Experimental results

## PbBi2S4 (galenobismutite)
Lab-measured results
bulk modulus: 44 GPa